DFT results

PBEsol+DMFT run on Co₂NZr₈ (space group #12), uniaxial [010] strain of +2.4% finished: Sommerfeld constant = 29.55 mJ/(mol K²)
PBEsol+DMFT run on C₃Mo₂NZr₂ (space group #166) finished: Sommerfeld constant = 7.488 mJ/(mol K²)
PBEsol+DMFT run on Al₃Co₄Ga (space group #123), P = 10 GPa finished: Sommerfeld constant = 9.248 mJ/(mol K²)
PBEsol+DMFT run on Au₃In₃Ni₄ (space group #10) finished: Sommerfeld constant = 16.57 mJ/(mol K²)
PBEsol+DMFT run on Ru6CoAg (space group Pm-3) finished: Sommerfeld constant = 49.560 mJ/(mol K²)
PBEsol+DMFT run on HfInTi (space group #129) finished: Sommerfeld constant = 7.560 mJ/(mol K²)
PBEsol+DMFT run on (001)-oriented Hf₂Ni₂Ti surface (space group #71), t_film = 4.2 Å finished: Sommerfeld constant = 22.075 mJ/(mol K²)
PBEsol+DMFT run on CoGaGe (space group #129) finished: Sommerfeld constant = 6.678 mJ/(mol K²)
PBEsol+DMFT run on Al₂Fe₃ (space group #43), -2.4% biaxial (010) strain at constant perpendicular cell length finished: Sommerfeld constant = 44.510 mJ/(mol K²)
PBEsol+DMFT run on CrCu₂Se₄ (space group #42) finished: Sommerfeld constant = 1.225 mJ/(mol K²)
PBEsol+DMFT run on Cd₅Sc₄Ti (space group #123), +0.5% (110) biaxial strain finished: Sommerfeld constant = 29.24 mJ/(mol K²)
PBEsol+DMFT run on IrCo2RuSi4 (space group Pmmm) finished: Sommerfeld constant = 11.688 mJ/(mol K²)
PBEsol+DMFT run on NbPt2 (space group P6/mmm), at 12 GPa finished: Sommerfeld constant = 9.015 mJ/(mol K²)
PBEsol+DMFT run on Pd3SeS5 (space group R3), -1% biaxial strain in the (0001) plane finished: Sommerfeld constant = 7.407 mJ/(mol K²)
PBEsol+DMFT run on AgAlCo₂ (space group #156), uniaxial [11̄00] strain of +1% finished: Sommerfeld constant = 61.20 mJ/(mol K²)
PBEsol+DMFT run on Y3NiIn3Sn2 (space group P-62m), (10-10) surface, 6.5 Å film finished: Sommerfeld constant = 12.492 mJ/(mol K²)